First-principles data

sodium hydrogen selenide (R-3m) by PBEsol+D3 => conventional cell volume (hexagonal axes, Z = 6) 326.7 Å³
Bi₃SbS₂Te₃Se (Cm) by optB88-vdW => unit cell volume (Z = 2) 638.2 Å³, volume per atom 31.91 Å³
SnSiGe2O8 (C2) by PBEsol => cell volume 367.5 Å³, number of formula units Z 2
Ga₄TeSe₂S (Cm) by rVV10 => conventional cell volume 420.9 Å³, number of formula units Z 2, volume per atom 26.30 Å³